With PBE, we obtain for Sn2SSe in R-3m a conventional cell volume (hexagonal axes) of 321.0 Å³ and a number of formula units Z of 3.
With r2SCAN, we obtain for MgS in P42/mnm a conventional cell volume of 189.2 Å³ and a number of formula units Z of 4.
With PET-MAD-S 1.6+D3(BJ) (machine-learned potential), we obtain for AlSe in P63mc a conventional cell volume of 398.2 Å³ and a number of formula units Z of 8.
With rev-vdW-DF2, we obtain for ordered Hf0.8Ti0.2SeTe in P3m1 a conventional cell volume (15 atoms) of 400.6 Å³ and a volume per atom of 26.71 Å³.
Calculations on potassium azide in R-3m with HSE06 yield a conventional cell volume (hexagonal axes) of 250.6 Å³ and a number of atoms in the cell of 12.
Calculations on aluminum tantalate in P2/c with PBEsol yield a conventional cell volume (Z = 2) of 120.8 Å³.
Calculations on C6H6O4 in P2_1 with rVV10 yield a conventional cell volume of 293.2 Å³ and a number of formula units Z of 2.
With r2SCAN, we obtain for TmLa2O4I in P4/mmm a conventional cell volume (Z = 1) of 157.5 Å³.
With OFR2, we obtain for BaAu2 in P6/mmm a conventional cell volume of 82.13 Å³ and a number of atoms in the cell of 3.
Calculations on ZnMnO2 in Cm with r2SCAN+U yield a conventional cell volume of 401.9 Å³, a number of atoms in the cell of 32 and a volume per atom of 12.56 Å³.
Calculations on wolframite-type scandium tantalate with MACE-MPA-0+D3(BJ) (machine-learned potential) yield a conventional cell volume (Z = 2) of 141.1 Å³ and a volume per atom of 11.76 Å³.
With r2SCAN, we obtain for Cu4Mo5O17 in P-1 a conventional cell volume of 624.5 Å³ and a number of atoms in the cell of 52.
With r2SCAN, we obtain for CoNi4Cu11 in R3m a conventional cell volume (hexagonal axes, 48 atoms) of 535.2 Å³ and a volume per atom of 11.15 Å³.
Calculations on Ti3Nb2Sb in P-3 with r2SCAN yield a conventional cell volume (Z = 4) of 431.8 Å³ and a volume per atom of 17.99 Å³.
With PET-MAD-S 1.6 (machine-learned potential), we obtain for P3Se2S in P-3m1 a conventional cell volume of 108.0 Å³ and a number of atoms in the cell of 6.
With PET-OMAD-S (machine-learned potential), we obtain for fluorite-type PtIn2 a conventional cell volume of 259.0 Å³ and a number of atoms in the cell of 12.
With r2SCAN, we obtain for BeAl2O4 in Pmma a conventional cell volume of 114.2 Å³ and a number of formula units Z of 2.
Calculations on lithium zinc phosphate in I-4 with HSE06 yield a conventional cell volume (14 atoms) of 167.7 Å³.
Calculations on InGaN2 in Pmn2_1 with PBE yield a conventional cell volume of 110.3 Å³ and a number of formula units Z of 2.
With PBEsol, we obtain for Cu3NbSe3Te in R3m a conventional cell volume (hexagonal axes, 24 atoms) of 543.1 Å³ and a volume per atom of 22.63 Å³.
Calculations on vanadium(III) chloride in R-3 with PBE+D3(BJ) yield a conventional cell volume (hexagonal axes, 24 atoms) of 526.6 Å³ and a volume per atom of 21.94 Å³.
With r2SCAN, we obtain for CeCuGe2 in Cmcm a conventional cell volume of 313.4 Å³ and a number of formula units Z of 4.
Calculations on YMnAs in Cmcm with PBE yield a conventional cell volume of 477.1 Å³ and a number of formula units Z of 8.
With SevenNet-0+D3(BJ) (machine-learned potential), we obtain for InAlO3 in R3c a conventional cell volume (hexagonal axes, Z = 6) of 309.8 Å³.
Calculations on C10H5ClO3 in P-1 with rVV10 yield a conventional cell volume of 405.4 Å³ and a number of atoms in the cell of 38.
With LDA, we obtain for molybdenum phosphide in P-6m2 a conventional cell volume of 27.94 Å³, a number of atoms in the cell of 2 and a volume per atom of 13.97 Å³.
With optB88-vdW, we obtain for Ba4AsP11 in P1 a conventional cell volume (16 atoms) of 420.9 Å³ and a volume per atom of 26.31 Å³.
With LDA, we obtain for CuTaS3 in Amm2 a conventional cell volume of 167.6 Å³ and a number of atoms in the cell of 10.
Calculations on CsCl-type HfPt with PBE yield a conventional cell volume of 37.00 Å³ and a number of formula units Z of 1.
Calculations on NaLi2N3O6 in Imm2 with PBEsol yield a conventional cell volume of 267.9 Å³ and a number of formula units Z of 2.
With r2SCAN+rVV10, we obtain for C9H12N2O4 in Cc a conventional cell volume of 987.1 Å³, a number of formula units Z of 4 and a volume per atom of 9.140 Å³.
Calculations on SrYSn4 in I-4m2 with r2SCAN+SOC yield a conventional cell volume of 367.2 Å³, a number of formula units Z of 2 and a volume per atom of 30.60 Å³.